When rutile FeF2 [P42/mnm] is calculated with BLYP, the unit cell volume (6 atoms) is 76.98 Å³.
We ran r2SCAN meta-GGA on EuAuSb [P63/mmc] and found that its volume of the conventional unit cell (Z = 2) is 161.6 Å³.